We ran DFT (r2SCAN) on Mg$_8$CuAs$_6$ (space group P31m, #157) and found that its unit cell volume (Z = 1) is 307.8 Å³ and its volume per atom is 20.52 Å³.